Simulation summary

| crystal | symmetry | method | result |
|---|---|---|---|
| CaRuSb | P4/nmm | r2SCAN | C11 156 GPa; C12 51.2 GPa; C13 40.7 GPa; C33 103 GPa; C44 25.5 GPa; C66 74.6 GPa |
| Ca3MgFe2(CO3)6 | P-1 | r²SCAN+U | C24 18.4 GPa; C25 11.5 GPa; C26 4.5 GPa; C34 -0.4 GPa; C35 1.4 GPa; C36 -0.6 GPa |
| Y3Rh4In | P4/mmm | r2SCAN | C11 190 GPa; C12 88.2 GPa; C13 101 GPa; C33 181 GPa; C44 47.7 GPa; C66 32.5 GPa |
| Rb2U2O7 | P21/c | r2SCAN | C44 29.7 GPa; C55 33.2 GPa; C66 39.6 GPa; C15 -5.2 GPa; C25 -22.7 GPa; C35 -14.6 GPa |
| Ca2MgAu2Ga3 | Cm | r2SCAN | C11 108 GPa; C12 48.6 GPa; C13 36.6 GPa; C22 124 GPa; C23 58.0 GPa; C33 92.1 GPa |
| LaYNiIr | Amm2 | r2SCAN | C11 115 GPa; C12 76.7 GPa; C13 77.8 GPa; C22 110 GPa; C23 54.0 GPa; C33 114 GPa |
| PbTaF7 | P21/m | r2SCAN | C11 76.6 GPa; C12 39.6 GPa; C13 34.4 GPa; C22 95.3 GPa; C23 44.3 GPa; C33 91.1 GPa |
| Ba6GeP2 | C2/m | r²SCAN+rVV10 | C46 -1.5 GPa |
| C7H3BrFNO3 | P21 | r²SCAN+rVV10 | C11 18.7 GPa; C12 15.4 GPa; C13 16.3 GPa; C22 28.6 GPa; C23 8.3 GPa; C33 26.5 GPa |
| HfZrFeGe2 | C2/m | r2SCAN | C11 242 GPa; C12 122 GPa; C13 51.8 GPa; C22 221 GPa; C23 92.5 GPa; C33 273 GPa |
| Nb2RhIrGe2 | Pm | r2SCAN | C46 18.1 GPa |
| La5YN6 | C2/m | r2SCAN | C44 74.2 GPa; C55 74.9 GPa; C66 73.5 GPa; C15 2.6 GPa; C25 -3.7 GPa; C35 -0.3 GPa |